| Crystal | Functional | Remark | Valence-band lineup [eV] | Conduction band discontinuity [eV] |
|---|---|---|---|---|
| cation-first AlP/SiGe3 heterojunction with As–Zn pairs at −0.5% substrate strain | HSE06 with PBE spin-orbit shift and PBE potential alignment | positive if it keeps its carrier in the second material | 1.02 | 0.184 |
| AlP/Si heterojunction with cation–Si interface bonds and +0% strain in the Si | PBE | positive if it keeps its carrier in the second material | 1.27 | -0.317 |